DFT results

With PBE+D3(BJ), we obtain for hexagonal S2 Zr1 in #186 a unit cell volume (Z = 2) of 132.7 Å³.
With SevenNet-l3i5 (machine-learned potential), we obtain for Lu2NBi in P4/nmm a unit cell volume (Z = 2) of 174.9 Å³ and a volume per atom of 21.86 Å³.
With r²SCAN, we obtain for hexagonal As1 C1 Hf2 in #194 a unit cell volume of 126.7 Å³ and a number of formula units Z of 2.
With PBEsol, we obtain for orthorhombic Co1 Mn1 Ni1 Pd1 in #25 a unit cell volume (4 atoms) of 48.79 Å³.
With PBE+D3(BJ), we obtain for rhombohedral Sn1 Te1 in #166 a unit cell volume (hexagonal axes, 12 atoms) of 386.5 Å³.
Calculations on rhombohedral Ni3 Te4 in #166 with HISS yield a unit cell volume (hexagonal axes) of 419.3 Å³ and a number of formula units Z of 3.
With MACE-MPA-0 (machine-learned potential), we obtain for tetragonal Au3 Zr5 in #123 a unit cell volume of 166.9 Å³ and a number of atoms in the cell of 8.
With PBEsol, we obtain for orthorhombic Fe1 Mn1 in #65 (remark: doubtful) a unit cell volume (12 atoms) of 125.0 Å³ and a volume per atom of 10.42 Å³.
Calculations on tetragonal B4 Fe4 La1 in #86 with r²SCAN yield a unit cell volume of 198.5 Å³ and a number of atoms in the cell of 18.
With r2SCAN+D4, we obtain for HgCd5Se2Te4 in P3m1 a unit cell volume (Z = 1) of 392.2 Å³ and a volume per atom of 32.69 Å³.
Calculations on monoclinic Cd12 Gd1 Hg2 Li1 S16 in #8 with r2SCAN+rVV10 yield a unit cell volume of 1604 Å³, a number of formula units Z of 2 and a volume per atom of 25.07 Å³.
Calculations on Al3Mo8N16 in R-3m with r²SCAN yield a unit cell volume (hexagonal axes, Z = 3) of 767.9 Å³.
With SevenNet-l3i5+D3(BJ) (machine-learned potential), we obtain for monoclinic In2 S3 Se2 in #12 a unit cell volume (Z = 2) of 352.1 Å³ and a volume per atom of 25.15 Å³.
With PET-MAD-S 1.6 (machine-learned potential), we obtain for orthorhombic La2 Li3 Mg1 Pd4 in #21 a unit cell volume of 398.7 Å³ and a number of atoms in the cell of 20.
With PBE, we obtain for trigonal Co8 Ta1 Ti2 W1 in #156 a unit cell volume (12 atoms) of 148.2 Å³.
With PBE, we obtain for Ge a unit cell volume of 191.8 Å³ and a number of atoms in the cell of 8.